Computed values

Formula & Symmetry & Method & Result \\
\hline
tetragonal KAlSe$_{2}$ & I4/mcm & optPBE-vdW & unit-cell volume 429.2 Å³; number of formula units Z 4 \\
cubic NiSb & Fm-3m & MACE-MPA-0 (machine-learned potential) & unit-cell volume 147.7 Å³; number of formula units Z 4 \\
tetragonal WO$_{2}$ & P4$_{2}$/mnm & r2SCAN+U & unit-cell volume (6 atoms) 70.08 Å³ \\
monoclinic Ag$_{3}$Cu$_{3}$In$_{2}$ & Pm & PBE & unit-cell volume 134.0 Å³; number of atoms in the cell 8 \\
Hg2Zn3Se2Te3 & R3m & PBEsol & unit-cell volume (hexagonal axes) 845.8 Å³; number of formula units Z 3 \\
cubic Zn$_{2}$TiO$_{4}$ & Fd-3m & vdW-DF3-opt2 & unit-cell volume 608.6 Å³; number of formula units Z 8 \\
Mo4Te3 & P21/m & r2SCAN+rVV10 & unit-cell volume 1746 Å³; number of atoms in the cell 70 \\
cubic Bi$_{2}$S$_{3}$ & Ia-3 & r2SCAN+rVV10 & unit-cell volume 2207 Å³; number of formula units Z 16 \\
EuCoO3 & Pm-3m & PBE & unit-cell volume (Z = 1) 54.60 Å³; volume per atom 10.92 Å³ \\
SrGeCO & P3m1 & MACE-MPA-0 (machine-learned potential) & unit-cell volume (4 atoms) 77.69 Å³ \\
rhombohedral KSr$_{2}$O$_{6}$I & R-3 & LDA & unit-cell volume (hexagonal axes, 30 atoms) 447.2 Å³ \\
orthorhombic Na$_{2}$Co$_{2}$C$_{3}$O$_{9}$ & Amm2 & PBE+U & unit-cell volume 432.3 Å³; number of atoms in the cell 32 \\
tetragonal HfTa$_{3}$ & P4/mmm & PBEsol & unit-cell volume 73.68 Å³; number of atoms in the cell 4 \\
cubic AmP & Fm-3m & r²SCAN & unit-cell volume 189.7 Å³; number of formula units Z 4 \\
orthorhombic BaSnZr$_{2}$O$_{6}$ & Imm2 & r²SCAN & unit-cell volume 295.4 Å³; number of formula units Z 2; volume per atom 14.77 Å³ \\
LaInF6 & Fm-3m & vdW-DF3-opt1 & unit-cell volume (Z = 4) 680.5 Å³; volume per atom 21.26 Å³ \\
SrNiGa6 & P4/mmm & optB88-vdW & unit-cell volume (8 atoms) 154.3 Å³ \\
Hf2CoCuGe2 & Pmc21 & r²SCAN & unit-cell volume 185.3 Å³; number of atoms in the cell 12 \\
cubic Na$_{3}$Au & Fm-3m & WC & unit-cell volume (16 atoms) 382.4 Å³; volume per atom 23.90 Å³ \\
tetragonal Ba$_{2}$Al$_{2}$O$_{5}$ & P4/mmm & PBEsol & unit-cell volume 118.3 Å³; number of atoms in the cell 9; volume per atom 13.14 Å³ \\
hexagonal Na$_{3}$Ba$_{3}$Sb$_{2}$Bi & P-62m & optB88-vdW & unit-cell volume 320.6 Å³; number of atoms in the cell 9; volume per atom 35.62 Å³ \\
Ba2CrO3F & P4/nmm & r²SCAN & unit-cell volume (Z = 2) 218.0 Å³ \\
orthorhombic Cs$_{2}$Cu$_{2}$HfTe$_{4}$ & C222 & r²SCAN & unit-cell volume 617.0 Å³; number of formula units Z 2 \\
monoclinic Li$_{6}$BiSb & C2/m & SevenNet-l3i5 (machine-learned potential) & unit-cell volume (Z = 4) 659.5 Å³ \\